cubic U$_{3}$BaK$_{4}$O$_{12}$ [Im-3m] was studied in r2SCAN meta-GGA, where its EFG tensor eigenvalue V$_{zz}$ for K equals 1.56 ×10²¹ V/m², its K-site field-gradient asymmetry parameter equals 0.00, its size of the K NMR quadrupolar coupling C$_{Q}$ equals 2.28 MHz, its position of the highest-frequency peak in the potassium NQR spectrum equals 1.14 MHz, its EFG tensor eigenvalue V$_{zz}$ for Ba equals 0.00 ×10²¹ V/m² and its EFG tensor eigenvalue V$_{zz}$ for U equals 43.9 ×10²¹ V/m².
Within r2SCAN meta-GGA, tetragonal ordered LaMg$_{0.5}$Zn$_{1.5}$Ag$_{2}$ [P-4m2] is found to have a La 5d PDOS at E$_{F}$ (states/eV/La atom) of 1.49, a La 4f PDOS at E$_{F}$ (states/eV/La atom) of 0.15, an Ag 4d PDOS at E$_{F}$ (states/eV/Ag atom) of 0.049 and a Zn 3d PDOS at E$_{F}$ (states/eV/Zn atom) of 0.009.
cubic CoTi$_{2}$ [Fd-3m] was studied in r2SCAN meta-GGA, where its net spin moment equals 0.0 μB/atom.
tetragonal ordered Mg$_{0.25}$Cd$_{0.25}$Zn$_{0.5}$S [I-42m] was studied in CAM-B3LYP, where its calculated bandgap equals 5.9 eV.
Within r²SCAN + SOC, p-type carriers in tetragonal Ag$_{2}$CaSiTe$_{4}$ [I-42m] is found to have a maximum power factor per unit relaxation time (PF/τ) at 300 K of 9.1 ×10¹⁰ W/(m K² s), a maximum power factor per unit relaxation time (PF/τ) at 600 K of 26 ×10¹⁰ W/(m K² s) and a maximum power factor per unit relaxation time (PF/τ) at 900 K of 38 ×10¹⁰ W/(m K² s).
Within r2SCAN meta-GGA, orthorhombic Ga$_{2}$Rh$_{3}$Cr [Cmmm] is found to have an EFG tensor eigenvalue V$_{zz}$ for Cr of -1.45 ×10²¹ V/m², a Cr-site field-gradient asymmetry parameter of 0.65, a size of the Cr NMR quadrupolar coupling C$_{Q}$ of 5.24 MHz and a position of the highest-frequency peak in the chromium NQR spectrum of 2.80 MHz.
monoclinic C$_{18}$H$_{12}$FeN$_{5}$O$_{3}$ [P2$_{1}$] was studied in r²SCAN+rVV10, where its saturation magnetization equals 0.031 T.
C16H14O5 [P21] was studied in r²SCAN+rVV10, where its calculated bandgap equals 4.2 eV.
LaTiTaO6 [P-31c] was studied in evGW@r²SCAN, where its calculated lowest direct bandgap equals 6.708 eV.
orthorhombic SnHgEuS$_{4}$ [Ama2] was studied in r²SCAN+rVV10, where its average volume per atom equals 25 A^3/atom.
Within r²SCAN+rVV10, NaSbTeS [R3m] is found to have a CBM effective mass of 0.22 m₀.
rhombohedral PtIr$_{3}$Sc$_{4}$ [R-3m] was studied in r2SCAN meta-GGA, where its DOS at the Fermi level (SOC included) equals 0.57 per eV per atom and its E$_{coh}$ (SOC) equals 6.16 eV per atom.